With r²SCAN, we obtain for Ag1 Nb1 Zr1 (space group P4/nmm) a ΔE$_{hull}$ of 8 meV/atom, an E$_{coh}$ of 5.07 eV atom⁻¹, a D(E$_{F}$) of 0.83 per eV per atom, a bare Sommerfeld coefficient of 5.88 mJ/(mol K²) and a mass density of 8.41 g/cm³.
With r2SCAN+rVV10, we obtain for As1 Bi1 In1 Sr2 (space group P2$_{1}$/m) a ΔE$_{hull}$ of 46 meV/atom, an E$_{coh}$ of 3.39 eV atom⁻¹, a D(E$_{F}$) of 0.19 per eV per atom, a bare Sommerfeld coefficient of 2.20 mJ/(mol K²), a mass density of 6.08 g/cm³ and a DFT+SOC formation energy of -0.958 eV atom⁻¹.
With r²SCAN, we obtain for Zr2Co3 (space group Fdd2) a ΔE$_{hull}$ of 120 meV/atom, an E$_{coh}$ of 5.27 eV atom⁻¹, a D(E$_{F}$) of 0.87 per eV per atom, a bare Sommerfeld coefficient of 10.30 mJ/(mol K²) and a mass density of 7.82 g/cm³.
With r²SCAN, we obtain for Co1 Cu1 Ni2 (space group R$\bar{3}$m) a ΔE$_{hull}$ of 38 meV/atom, an E$_{coh}$ of 4.46 eV atom⁻¹, a D(E$_{F}$) of 0.83 per eV per atom, a bare Sommerfeld coefficient of 7.76 mJ/(mol K²) and a mass density of 9.24 g/cm³.
With r²SCAN, we obtain for GeVS2 (space group P63/mmc) a ΔE$_{hull}$ of 176 meV/atom, an E$_{coh}$ of 4.30 eV atom⁻¹, a D(E$_{F}$) of 0.31 per eV per atom, a bare Sommerfeld coefficient of 2.88 mJ/(mol K²) and a mass density of 4.45 g/cm³.
Calculations on Co1 Np2 Rb1 S4 (space group Cmcm) with r²SCAN yield a ΔE$_{hull}$ of 31 meV/atom, an E$_{coh}$ of 4.95 eV atom⁻¹, a D(E$_{F}$) of 0.20 per eV per atom, a bare Sommerfeld coefficient of 3.84 mJ/(mol K²), a mass density of 6.33 g/cm³ and a DFT+SOC formation energy of -1.649 eV atom⁻¹.
With r²SCAN, we obtain for LiPd6Be5 (space group Immm) a ΔE$_{hull}$ of 0.0 meV/atom, an E$_{coh}$ of 4.35 eV atom⁻¹, a D(E$_{F}$) of 0.23 per eV per atom, a bare Sommerfeld coefficient of 6.6 mJ/(mol K²) and a mass density of 8.49 g/cm³.
Calculations on Fe1 V3 (space group Pm$\bar{3}$n) with r²SCAN yield a ΔE$_{hull}$ of 13 meV/atom, an E$_{coh}$ of 4.74 eV atom⁻¹, a D(E$_{F}$) of 0.89 per eV per atom, a bare Sommerfeld coefficient of 8.40 mJ/(mol K²) and a mass density of 6.94 g/cm³.
Calculations on Rh3 Si1 V12 (space group Pmmm) with r²SCAN yield a ΔE$_{hull}$ of 2 meV/atom, an E$_{coh}$ of 5.22 eV atom⁻¹, a D(E$_{F}$) of 0.72 per eV per atom, a bare Sommerfeld coefficient of 27.4 mJ/(mol K²) and a mass density of 7.44 g/cm³.
Calculations on Y2MgIr4Si3 (space group P-4m2) with r²SCAN yield a ΔE$_{hull}$ of 23 meV/atom, an E$_{coh}$ of 6.27 eV atom⁻¹, a D(E$_{F}$) of 0.59 per eV per atom, a bare Sommerfeld coefficient of 13.9 mJ/(mol K²), a mass density of 10.27 g/cm³ and a DFT+SOC formation energy of -1.008 eV atom⁻¹.
Calculations on As2 Ni1 Sc1 (space group I4/mmm) with r²SCAN yield a ΔE$_{hull}$ of 140 meV/atom, an E$_{coh}$ of 4.41 eV atom⁻¹, a D(E$_{F}$) of 0.51 per eV per atom, a bare Sommerfeld coefficient of 4.76 mJ/(mol K²) and a mass density of 6.41 g/cm³.
With r²SCAN, we obtain for Au3 Cu2 Pd2 (space group C2/m) a ΔE$_{hull}$ of 23 meV/atom, an E$_{coh}$ of 3.85 eV atom⁻¹, a D(E$_{F}$) of 0.29 per eV per atom, a bare Sommerfeld coefficient of 4.76 mJ/(mol K²), a mass density of 14.59 g/cm³ and a DFT+SOC formation energy of -0.114 eV atom⁻¹.
Calculations on Bi1 Ga1 Sn1 (space group I4mm) with r2SCAN+rVV10 yield a ΔE$_{hull}$ of 185 meV/atom, an E$_{coh}$ of 2.83 eV atom⁻¹, a D(E$_{F}$) of 0.43 per eV per atom, a bare Sommerfeld coefficient of 3.03 mJ/(mol K²), a mass density of 8.68 g/cm³ and a DFT+SOC formation energy of 0.192 eV atom⁻¹.
Calculations on NaAgRhF6 (space group P42nm) with r²SCAN yield a ΔE$_{hull}$ of 0.0 meV/atom, an E$_{coh}$ of 3.59 eV atom⁻¹, a D(E$_{F}$) of 0.34 per eV per atom, a bare Sommerfeld coefficient of 7.20 mJ/(mol K²) and a mass density of 4.57 g/cm³.
Calculations on Al1 Cu6 Si1 (space group P4/mmm) with r²SCAN yield a ΔE$_{hull}$ of 22 meV/atom, an E$_{coh}$ of 4.07 eV atom⁻¹, a D(E$_{F}$) of 0.27 per eV per atom, a bare Sommerfeld coefficient of 5.12 mJ/(mol K²) and a mass density of 7.66 g/cm³.
Calculations on Al3 Rh1 Sc2 Si2 Y1 (space group Amm2) with r²SCAN yield a ΔE$_{hull}$ of 8 meV/atom, an E$_{coh}$ of 5.09 eV atom⁻¹, a D(E$_{F}$) of 0.29 per eV per atom, a bare Sommerfeld coefficient of 6.21 mJ/(mol K²) and a mass density of 4.36 g/cm³.
With r²SCAN, we obtain for Cr1 Eu1 O6 Os1 (space group P$\bar{3}$1c) a ΔE$_{hull}$ of 29 meV/atom, an E$_{coh}$ of 5.52 eV atom⁻¹, a D(E$_{F}$) of 0.55 per eV per atom, a bare Sommerfeld coefficient of 11.61 mJ/(mol K²), a mass density of 7.19 g/cm³ and a DFT+SOC formation energy of -2.100 eV atom⁻¹.
With r²SCAN, we obtain for Ca1 Cu3 In2 (space group Cmcm) a ΔE$_{hull}$ of 159 meV/atom, an E$_{coh}$ of 3.23 eV atom⁻¹, a D(E$_{F}$) of 0.41 per eV per atom, a bare Sommerfeld coefficient of 5.76 mJ/(mol K²) and a mass density of 6.60 g/cm³.
With r²SCAN, we obtain for Au1 Ga1 La1 (space group C2/m) a ΔE$_{hull}$ of 44 meV/atom, an E$_{coh}$ of 4.26 eV atom⁻¹, a D(E$_{F}$) of 0.54 per eV per atom, a bare Sommerfeld coefficient of 3.84 mJ/(mol K²), a mass density of 9.54 g/cm³ and a DFT+SOC formation energy of -0.881 eV atom⁻¹.
Calculations on In1 Ni1 Sb1 (space group F$\bar{4}$3m) with r²SCAN yield a ΔE$_{hull}$ of 63 meV/atom, an E$_{coh}$ of 3.39 eV atom⁻¹, a D(E$_{F}$) of 0.34 per eV per atom, a bare Sommerfeld coefficient of 2.43 mJ/(mol K²), a mass density of 8.15 g/cm³ and a DFT+SOC formation energy of -0.185 eV atom⁻¹.
Calculations on CoIr (space group R-3m) with r²SCAN yield a ΔE$_{hull}$ of 46 meV/atom, an E$_{coh}$ of 5.88 eV atom⁻¹, a D(E$_{F}$) of 1.07 per eV per atom, a bare Sommerfeld coefficient of 5.04 mJ/(mol K²), a mass density of 16.29 g/cm³ and a DFT+SOC formation energy of 0.037 eV atom⁻¹.
With r²SCAN, we obtain for Ba1 Ga3 Mg2 (space group Cmcm) a ΔE$_{hull}$ of 65 meV/atom, an E$_{coh}$ of 2.65 eV atom⁻¹, a D(E$_{F}$) of 0.38 per eV per atom, a bare Sommerfeld coefficient of 5.40 mJ/(mol K²) and a mass density of 4.48 g/cm³.
Calculations on Hf2NbPd (space group P4/mmm) with r²SCAN yield a ΔE$_{hull}$ of 44 meV/atom, an E$_{coh}$ of 6.17 eV atom⁻¹, a D(E$_{F}$) of 0.81 per eV per atom, a bare Sommerfeld coefficient of 7.60 mJ/(mol K²), a mass density of 12.26 g/cm³ and a DFT+SOC formation energy of -0.353 eV atom⁻¹.
With r²SCAN, we obtain for Ni1 Pd1 Te2 (space group P$\bar{1}$) a ΔE$_{hull}$ of 105 meV/atom, an E$_{coh}$ of 3.51 eV atom⁻¹, a D(E$_{F}$) of 0.47 per eV per atom, a bare Sommerfeld coefficient of 4.44 mJ/(mol K²), a mass density of 7.86 g/cm³ and a DFT+SOC formation energy of -0.182 eV atom⁻¹.
Calculations on Ag1 Sb2 Sn1 Te4 (space group P2/m) with r2SCAN+rVV10 yield a ΔE$_{hull}$ of 76 meV/atom, an E$_{coh}$ of 2.86 eV atom⁻¹, a D(E$_{F}$) of 0.60 per eV per atom, a bare Sommerfeld coefficient of 11.36 mJ/(mol K²), a mass density of 6.93 g/cm³ and a DFT+SOC formation energy of -0.076 eV atom⁻¹.
Calculations on In1 Mg1 Sn2 Sr1 (space group I$\bar{4}$m2) with r²SCAN yield a ΔE$_{hull}$ of 41 meV/atom, an E$_{coh}$ of 2.90 eV atom⁻¹, a D(E$_{F}$) of 0.32 per eV per atom, a bare Sommerfeld coefficient of 3.75 mJ/(mol K²), a mass density of 5.32 g/cm³ and a DFT+SOC formation energy of -0.419 eV atom⁻¹.
Calculations on La2MgPt2 (space group P4/mbm) with r²SCAN yield a ΔE$_{hull}$ of 31 meV/atom, an E$_{coh}$ of 5.24 eV atom⁻¹, a D(E$_{F}$) of 0.68 per eV per atom, a bare Sommerfeld coefficient of 7.95 mJ/(mol K²), a mass density of 9.27 g/cm³ and a DFT+SOC formation energy of -1.020 eV atom⁻¹.
Calculations on Au1 Ca1 In1 La1 (space group F$\bar{4}$3m) with r²SCAN yield a ΔE$_{hull}$ of 51 meV/atom, an E$_{coh}$ of 3.67 eV atom⁻¹, a D(E$_{F}$) of 0.67 per eV per atom, a bare Sommerfeld coefficient of 6.28 mJ/(mol K²), a mass density of 7.40 g/cm³ and a DFT+SOC formation energy of -0.709 eV atom⁻¹.
Calculations on Ge4 Pd1 Pt3 Sr2 (space group P$\bar{4}$m2) with r²SCAN yield a ΔE$_{hull}$ of 0.0 meV/atom, an E$_{coh}$ of 4.86 eV atom⁻¹, a D(E$_{F}$) of 0.43 per eV per atom, a bare Sommerfeld coefficient of 10.2 mJ/(mol K²), a mass density of 9.77 g/cm³ and a DFT+SOC formation energy of -0.821 eV atom⁻¹.
Calculations on Au1 P2 Pt1 Sr2 (space group P$\bar{6}$m2) with r²SCAN yield a ΔE$_{hull}$ of 11 meV/atom, an E$_{coh}$ of 4.39 eV atom⁻¹, a D(E$_{F}$) of 0.19 per eV per atom, a bare Sommerfeld coefficient of 2.64 mJ/(mol K²), a mass density of 7.72 g/cm³ and a DFT+SOC formation energy of -1.141 eV atom⁻¹.
Calculations on Cu5 Sr2 Zn4 (space group Fmmm) with r²SCAN yield a ΔE$_{hull}$ of 43 meV/atom, an E$_{coh}$ of 2.76 eV atom⁻¹, a D(E$_{F}$) of 0.38 per eV per atom, a bare Sommerfeld coefficient of 9.8 mJ/(mol K²) and a mass density of 6.36 g/cm³.
With r2SCAN+rVV10, we obtain for Sn4Sb2P (space group R-3m) a ΔE$_{hull}$ of 24 meV/atom, an E$_{coh}$ of 3.29 eV atom⁻¹, a D(E$_{F}$) of 0.30 per eV per atom, a bare Sommerfeld coefficient of 4.97 mJ/(mol K²), a mass density of 6.58 g/cm³ and a DFT+SOC formation energy of 0.003 eV atom⁻¹.